Sn$_2$S (P6$_3$/mmc) | PET-MAD-S 1.6 (machine-learned potential) | unit cell volume (6 atoms) 148.3 Å³ | volume per atom 24.72 Å³
rock-salt YN (Fm-3m) | r2SCAN+rVV10 | unit cell volume (Z = 4) 116.6 Å³
Hg$_3$ZnS$_2$Se$_2$ (Cmm2) | PET-OMat-S+D3(BJ) (machine-learned potential) | unit cell volume 413.6 Å³ | number of formula units Z 2
Ti47ReGe48 (Pm) | DFT-r2SCAN | unit cell volume 1527 Å³ | number of atoms in the cell 96
rock-salt magnesium oxide | PBE+D3(BJ) | unit cell volume 76.72 Å³ | number of formula units Z 4 | volume per atom 9.590 Å³
CdMnCl$_6$ (R$\bar{3}$m) | r2SCAN+U+rVV10 | unit cell volume (hexagonal axes, Z = 3) 832.1 Å³ | volume per atom 34.67 Å³
InGa$_4$N$_5$ (I$\bar{4}$) | DFT-r2SCAN | unit cell volume 247.4 Å³ | number of formula units Z 2 | volume per atom 12.37 Å³
Ir$_2$Pd$_3$ (C2/m) | HSEsol | unit cell volume 140.8 Å³ | number of atoms in the cell 10